Computed values

According to r2SCAN, RbSnIO₆ (P6₃22, hexagonal) (for T = 300 K) has a size of cubic forces relative to harmonic forces in per cent for classical thermal motion of 13, a percentage of the inverse lifetime of heat-carrying phonons due to four-phonon collisions of 9 and a wave-like tunneling share of κL in percent of 3.
At the r2SCAN level, trilithium arsenate (Pmn2₁, orthorhombic) (for T = 600 K) shows a size of cubic forces relative to harmonic forces in per cent for classical thermal motion of 26, a percentage of the inverse lifetime of heat-carrying phonons due to four-phonon collisions of 10 and a wave-like tunneling share of κL in percent of 9.
According to r2SCAN, calcium tellurate (Pbcn, orthorhombic) (for T = 600 K) has a size of cubic forces relative to harmonic forces in per cent for classical thermal motion of 19, a percentage of the inverse lifetime of heat-carrying phonons due to four-phonon collisions of 7 and a wave-like tunneling share of κL in percent of 15.
According to r2SCAN+U, Zn₂CoTeO₆ (C2/c, monoclinic) (for T = 600 K) has a size of cubic forces relative to harmonic forces in per cent for classical thermal motion of 21, a percentage of the inverse lifetime of heat-carrying phonons due to four-phonon collisions of 10 and a wave-like tunneling share of κL in percent of 10.
At the r2SCAN level, Ca2ZnBiN (P4/mmm) (at 300 K) shows a size of cubic forces relative to harmonic forces in per cent for classical thermal motion of 20, a percentage of the inverse lifetime of heat-carrying phonons due to four-phonon collisions of 16 and a wave-like tunneling share of κL in percent of 3.
According to r2SCAN, Sc6IrO12 (R-3) (at 600 K) has a size of cubic forces relative to harmonic forces in per cent for classical thermal motion of 21, a percentage of the inverse lifetime of heat-carrying phonons due to four-phonon collisions of 21 and a wave-like tunneling share of κL in percent of 30.
At the r2SCAN+rVV10 level, MgSiS₃ (P2₁/m, monoclinic) (for T = 600 K) shows a size of cubic forces relative to harmonic forces in per cent for classical thermal motion of 24, a percentage of the inverse lifetime of heat-carrying phonons due to four-phonon collisions of 17 and a wave-like tunneling share of κL in percent of 11.
According to r2SCAN, LiSr2SiO4F (P21/m) (at 300 K) has a size of cubic forces relative to harmonic forces in per cent for classical thermal motion of 17, a percentage of the inverse lifetime of heat-carrying phonons due to four-phonon collisions of 28 and a wave-like tunneling share of κL in percent of 41.